DFT results

KNaCdTe2 (P3m1) by r²SCAN+rVV10 => conventional cell volume (Z = 1) 168.1 Å³